compound	space group	theory	remark	result
LiDyCo	Pnma, orthorhombic	DFT-PBE	-	unit cell volume 213.7 Å³; number of formula units Z 4
YAu2Si2	I4/mmm, tetragonal	DFT-r2SCAN	-	unit cell volume (10 atoms) 183.6 Å³; volume per atom 18.36 Å³
Zn8Ta7O24(NSO3)	P1, triclinic	r2SCANh	-	unit-cell volume (44 atoms) 545.2 Å³; volume per atom 12.39 Å³
tetragonal WSi2	I4/mmm	WC	-	cell volume V 80.84 Å³; number of atoms in the cell 6
K2TlAgF6	P2_1/c, monoclinic	DFT-r2SCAN	-	unit cell volume (Z = 2) 343.2 Å³
TiSnS4	Imma, orthorhombic	DFT-PBE	-	unit cell volume 537.8 Å³; number of formula units Z 4
ordered Mg3In0.5Al0.5	P4/mmm, tetragonal	PET-MAD-S 1.6 (machine-learned potential)	-	volume of the unit cell 171.2 Å³; number of atoms in the cell 8
NbRu3	I4/mmm	optB88-vdW	-	cell volume 119.8 Å³; number of atoms in the cell 8
YGa3Al2N6	P3m1, trigonal	DFT-PBEsol	-	unit cell volume (Z = 1) 144.2 Å³; volume per atom 12.02 Å³
Ni2In-type MnNiSi	-	DFT-r2SCAN	-	conventional cell volume (6 atoms) 71.46 Å³
Pd2CuGa	P4/mmm, tetragonal	DFT-r2SCAN	-	volume of the conventional unit cell 55.00 Å³; number of atoms in the cell 4; volume per atom 13.75 Å³
Fe4ZnGaN2	P-6m2, hexagonal	r2SCAN+rVV10	-	unit cell volume 84.73 Å³; number of atoms in the cell 8
AsNO	Cc, monoclinic	DFT-HSE06	-	unit cell volume 182.5 Å³; number of atoms in the cell 12
Cu3ZnAl2	P4/mmm	DFT-r2SCAN	-	cell volume V 76.26 Å³; number of formula units Z 1
ScIrGe	Pnma, orthorhombic	r2SCAN+rVV10	-	volume of the conventional unit cell (Z = 4) 198.4 Å³
BaSrMn2O6	Fm-3m	PET-OMat-S (machine-learned potential)	not the ground state	unit cell volume 493.3 Å³; number of atoms in the cell 40; volume per atom 12.33 Å³
BaCaSn2O6	Pm, monoclinic	MACE-MPA-0 (machine-learned potential)	-	volume of the conventional unit cell 142.0 Å³; number of formula units Z 1
Ac2NiCoO6	P4/mmm, tetragonal	r2SCAN+U	-	unit-cell volume 119.9 Å³; number of formula units Z 1; volume per atom 11.99 Å³
Fr2OsF6	P-3m1, trigonal	DFT-r2SCAN	-	volume of the conventional unit cell 179.6 Å³; number of formula units Z 1
Ag4CrO4	Cmcm, orthorhombic	PBE+U	-	unit cell volume (36 atoms) 538.2 Å³; volume per atom 14.95 Å³
Sc2TiO5	Cmc2_1, orthorhombic	rigid-ion Morse (force field)	-	conventional cell volume (Z = 4) 406.1 Å³; volume per atom 12.69 Å³
KBi5V4O18	Cm	PBE+U	-	conventional cell volume 820.4 Å³; number of formula units Z 2
K2AuBi	Cmcm, orthorhombic	r2SCAN+rVV10	-	unit cell volume 548.0 Å³; number of formula units Z 4; volume per atom 34.25 Å³
Sr2CaSnTe2Se2	P2/m, monoclinic	DFT-r2SCAN	-	unit-cell volume 258.5 Å³; number of formula units Z 1
YC (yttrium monocarbide)	Cmcm, orthorhombic	DFT-r2SCAN	-	unit cell volume 129.3 Å³; number of atoms in the cell 8
ordered Rb0.5Cs0.5Au2P	I-4m2, tetragonal	DFT-PBEsol	-	unit cell volume (16 atoms) 507.3 Å³
ZnBe3Te4	P-43m, cubic	DFT-r2SCAN	-	volume of the unit cell (Z = 1) 193.0 Å³; volume per atom 24.13 Å³
Ni2BiSbP2	P2_1, monoclinic	DFT-r2SCAN	-	unit-cell volume 208.0 Å³; number of formula units Z 2
InGaBi2	P4/mmm	PET-OMat-S (machine-learned potential)	doubtful: it relaxed to a cell whose proportions differ from the given one's by over 8%	unit-cell volume (4 atoms) 113.4 Å³
Zr2SiPb	Pmn2_1, orthorhombic	MACE-MPA-0 (machine-learned potential)	-	conventional cell volume 171.4 Å³; number of formula units Z 2
TiTa2Au2C2	R-3m, rhombohedral	DFT-r2SCAN	-	cell volume (hexagonal axes, 21 atoms) 294.2 Å³
CdPbP2	R3m, rhombohedral	PET-MAD-S 1.6 (machine-learned potential)	-	cell volume (hexagonal axes, Z = 3) 326.1 Å³